{"compound": "TiNbGa2", "space_group": "Amm2", "method": "r2SCAN", "electrons per atom (filled shells, Ti 3d)": 2.8, "band centre from the Fermi level (filled shells, Ti 3d) [eV]": -1.33, "electrons per atom (filled shells, Nb 4d)": 4.4, "band centre from the Fermi level (filled shells, Nb 4d) [eV]": -1.82, "electrons per atom (filled shells, Ga 4s)": 1.0, "band centre from the Fermi level (filled shells, Ga 4s) [eV]": -6.98}
{"compound": "Li2AgF6", "space_group": "P42/mnm", "method": "r2SCAN", "electrons per atom (filled shells, Ag 4d)": 8.6, "band centre from the valence band top (filled shells, Ag 4d) [eV]": -4.89, "electrons per atom (filled shells, F 2p)": 5.6, "band centre from the valence band top (filled shells, F 2p) [eV]": -2.55}
{"compound": "ScMg2Ir", "space_group": "Cmcm", "method": "r2SCAN", "electrons per atom (filled shells, Sc 3d)": 2.0, "band centre from the Fermi level (filled shells, Sc 3d) [eV]": -2.08, "electrons per atom (filled shells, Ir 5d)": 8.5, "band centre from the Fermi level (filled shells, Ir 5d) [eV]": -2.62}
{"compound": "Ca2Rh4Ge3Sb", "space_group": "P-4m2", "method": "r2SCAN", "electrons per atom (filled shells, Rh 4d)": 8.5, "band centre from the Fermi level (filled shells, Rh 4d) [eV]": -2.84, "electrons per atom (filled shells, Ge 4s)": 1.5, "band centre from the Fermi level (filled shells, Ge 4s) [eV]": -9.23, "electrons per atom (filled shells, Ge 4p)": 2.9, "band centre from the Fermi level (filled shells, Ge 4p) [eV]": -3.62}
{"compound": "Ti3WN4", "space_group": "Pm-3m", "method": "r2SCAN", "electrons per atom (filled shells, Ti 3d)": 2.5, "band centre from the Fermi level (filled shells, Ti 3d) [eV]": -4.04, "electrons per atom (filled shells, W 5d)": 4.2, "band centre from the Fermi level (filled shells, W 5d) [eV]": -4.82, "electrons per atom (filled shells, N 2p)": 4.2, "band centre from the Fermi level (filled shells, N 2p) [eV]": -6.15}
{"compound": "YAu2Zn", "space_group": "R-3m", "method": "r2SCAN", "electrons per atom (filled shells, Y 4d)": 2.3, "band centre from the Fermi level (filled shells, Y 4d) [eV]": -2.88, "electrons per atom (filled shells, Au 5d)": 9.7, "band centre from the Fermi level (filled shells, Au 5d) [eV]": -5.03, "electrons per atom (filled shells, Zn 3d)": 10, "band centre from the Fermi level (filled shells, Zn 3d) [eV]": -7.58}
{"compound": "EuNpO4", "space_group": "R-3m", "method": "r2SCAN+U", "electrons per atom (filled shells, Np 5f)": 3.5, "band centre from the Fermi level (filled shells, Np 5f) [eV]": -1.87, "electrons per atom (filled shells, O 2p)": 4.6, "band centre from the Fermi level (filled shells, O 2p) [eV]": -3.23}
{"compound": "Sr3Pd8Au", "space_group": "R-3m", "method": "r2SCAN", "electrons per atom (filled shells, Pd 4d)": 9.5, "band centre from the Fermi level (filled shells, Pd 4d) [eV]": -2.32, "electrons per atom (filled shells, Au 5d)": 9.7, "band centre from the Fermi level (filled shells, Au 5d) [eV]": -4.62}
{"compound": "Ca2ZnAl", "space_group": "P4/mmm", "method": "r2SCAN", "electrons per atom (filled shells, Zn 3d)": 10, "band centre from the Fermi level (filled shells, Zn 3d) [eV]": -7.15, "electrons per atom (filled shells, Al 3p)": 3.2, "band centre from the Fermi level (filled shells, Al 3p) [eV]": -1.21}
{"compound": "TbCo4B4", "space_group": "P42/nmc", "method": "r2SCAN", "electrons per atom (filled shells, Tb 5d)": 2.3, "band centre from the Fermi level (filled shells, Tb 5d) [eV]": -3.80, "electrons per atom (filled shells, Co 3d)": 7.8, "band centre from the Fermi level (filled shells, Co 3d) [eV]": -2.41, "electrons per atom (filled shells, B 2p)": 2.6, "band centre from the Fermi level (filled shells, B 2p) [eV]": -4.50}
{"compound": "C8H5BrCl3N3", "space_group": "P21/m", "method": "r2SCAN+rVV10", "electrons per atom (filled shells, C 2p)": 2.5, "band centre from the valence band top (filled shells, C 2p) [eV]": -5.36, "electrons per atom (filled shells, H 1s)": 0.7, "band centre from the valence band top (filled shells, H 1s) [eV]": -5.31, "electrons per atom (filled shells, N 2p)": 3.2, "band centre from the valence band top (filled shells, N 2p) [eV]": -4.63}
{"compound": "V6PtGa5", "space_group": "Immm", "method": "r2SCAN", "electrons per atom (filled shells, V 3d)": 3.9, "band centre from the Fermi level (filled shells, V 3d) [eV]": -1.92, "electrons per atom (filled shells, Pt 5d)": 8.9, "band centre from the Fermi level (filled shells, Pt 5d) [eV]": -4.14, "electrons per atom (filled shells, Ga 4s)": 1.1, "band centre from the Fermi level (filled shells, Ga 4s) [eV]": -7.47}
{"compound": "Mg3BiN", "space_group": "Pm-3m", "method": "r2SCAN", "electrons per atom (filled shells, Bi 6s)": 1.8, "band centre from the valence band top (filled shells, Bi 6s) [eV]": -11.05, "electrons per atom (filled shells, Bi 6p)": 5.0, "band centre from the valence band top (filled shells, Bi 6p) [eV]": -2.45, "electrons per atom (filled shells, N 2p)": 5.0, "band centre from the valence band top (filled shells, N 2p) [eV]": -3.04}
{"compound": "Mg4Au3", "space_group": "R-3m", "method": "r2SCAN", "electrons per atom (filled shells, Au 5d)": 9.8, "band centre from the Fermi level (filled shells, Au 5d) [eV]": -5.20}
{"compound": "ZnGe2Cl6", "space_group": "C2/c", "method": "r2SCAN+rVV10", "electrons per atom (filled shells, Zn 3d)": 10, "band centre from the valence band top (filled shells, Zn 3d) [eV]": -6.13, "electrons per atom (filled shells, Ge 4s)": 1.9, "band centre from the valence band top (filled shells, Ge 4s) [eV]": -5.57, "electrons per atom (filled shells, Ge 4p)": 1.6, "electrons per atom (filled shells, Cl 3p)": 5.4}
{"compound": "ordered YAgSe1.5S0.5", "space_group": "Cm", "method": "r2SCAN", "electrons per atom (filled shells, Ag 4d)": 9.8, "band centre from the valence band top (filled shells, Ag 4d) [eV]": -3.76, "electrons per atom (filled shells, Y 4d)": 1.8, "electrons per atom (filled shells, Se 4p)": 4.8, "band centre from the valence band top (filled shells, Se 4p) [eV]": -2.74, "electrons per atom (filled shells, S 3p)": 4.8}